{"formula": "GdBiO3", "sg": "R-3", "xc": "DFT (r2SCAN)", "percent change in lattice parameter a per 1% change in volume": 0.15, "percentage lattice strain Δc/c at 1% volume dilatation": 0.69}
{"formula": "monoclinic Ta2O5", "sg": "C2/m", "xc": "r2SCAN+rVV10", "percent change in lattice parameter a per 1% change in volume": 0.28, "relative change in lattice constant b (%) for a volume expansion of 1%": 0.33, "percentage lattice strain Δc/c at 1% volume dilatation": 0.39}
{"formula": "hexagonal Ga2CoZr6", "sg": "P-62m", "xc": "DFT (r2SCAN)", "percent change in lattice parameter a per 1% change in volume": 0.32, "percentage lattice strain Δc/c at 1% volume dilatation": 0.36}
{"formula": "tetragonal PtMn3", "sg": "P-4m2", "xc": "DFT (r2SCAN)", "percent change in lattice parameter a per 1% change in volume": 0.31, "percentage lattice strain Δc/c at 1% volume dilatation": 0.38}
{"formula": "NiAs-type CoSe", "sg": "P63/mmc", "xc": "DFT (r2SCAN)", "percent change in lattice parameter a per 1% change in volume": 0.36, "percentage lattice strain Δc/c at 1% volume dilatation": 0.27}
{"formula": "orthorhombic Ni2BaP4", "xc": "DFT (r2SCAN)", "percent change in lattice parameter a per 1% change in volume": 0.37, "relative change in lattice constant b (%) for a volume expansion of 1%": 0.32, "percentage lattice strain Δc/c at 1% volume dilatation": 0.31}
{"formula": "monoclinic Mo2NaK3O8", "sg": "C2/c", "xc": "DFT (r2SCAN)", "percent change in lattice parameter a per 1% change in volume": 0.48, "relative change in lattice constant b (%) for a volume expansion of 1%": 0.24, "percentage lattice strain Δc/c at 1% volume dilatation": 0.28}
{"formula": "tetragonal Au3SrGe", "sg": "P4/nmm", "xc": "DFT (r2SCAN)", "percent change in lattice parameter a per 1% change in volume": 0.49, "percentage lattice strain Δc/c at 1% volume dilatation": 0.02}
{"formula": "SnMoO4", "sg": "I41md", "xc": "DFT (r2SCAN)", "percent change in lattice parameter a per 1% change in volume": 0.40, "percentage lattice strain Δc/c at 1% volume dilatation": 0.20}
{"formula": "La3CuGeS7", "sg": "P63", "xc": "DFT (r2SCAN)", "percent change in lattice parameter a per 1% change in volume": 0.31, "percentage lattice strain Δc/c at 1% volume dilatation": 0.39}
{"formula": "PtGe2", "sg": "Pnnm", "xc": "DFT (r2SCAN)", "percent change in lattice parameter a per 1% change in volume": 0.14, "relative change in lattice constant b (%) for a volume expansion of 1%": 0.17, "percentage lattice strain Δc/c at 1% volume dilatation": 0.69}
{"formula": "monoclinic Ca3Li4Si2N6", "sg": "C2/m", "xc": "DFT (r2SCAN)", "percent change in lattice parameter a per 1% change in volume": 0.30, "relative change in lattice constant b (%) for a volume expansion of 1%": 0.36, "percentage lattice strain Δc/c at 1% volume dilatation": 0.34}